First-principles data

Y-Ti-Co compound YTiCo₂ (P4/mmm) / DFT-r2SCAN / unscreened Drude plasma frequency ħω_p: 3.40 eV / unscreened plasma energy (minimum over polarisation directions): 2.86 eV / lowest plasmon energy ħω_pl: 13.97 eV / solar absorptance α_s (opaque): 46 % / daylight transmission at 10 nm thickness: 19 % / width of the hyperbolic frequency range: 0.00 eV
yttrium indium tin carbide Y₄InSnC₂ (P6̄m2) / DFT-r2SCAN / unscreened Drude plasma frequency ħω_p: 3.93 eV / unscreened plasma energy (minimum over polarisation directions): 0.26 eV / lowest plasmon energy ħω_pl: 6.11 eV / solar absorptance α_s (opaque): 50 % / daylight transmission at 10 nm thickness: 42 % / width of the hyperbolic frequency range: 0.46 eV
Co-Pd compound Co₂Pd (P3̄m1) / DFT-r2SCAN / unscreened Drude plasma frequency ħω_p: 6.61 eV / unscreened plasma energy (minimum over polarisation directions): 5.66 eV / LSPR quality factor −ε′/ε″ (λ = 633 nm): 0.84 / solar absorptance α_s (opaque): 26 % / daylight transmission at 10 nm thickness: 20 % / width of the hyperbolic frequency range: 0.00 eV
strontium gold silicide Sr₂AuSi₂ (C2/m) / DFT-r2SCAN / unscreened Drude plasma frequency ħω_p: 2.48 eV / unscreened plasma energy (minimum over polarisation directions): 1.52 eV / lowest plasmon energy ħω_pl: 12.50 eV / solar absorptance α_s (opaque): 57 % / daylight transmission at 10 nm thickness: 33 % / width of the hyperbolic frequency range: 0.08 eV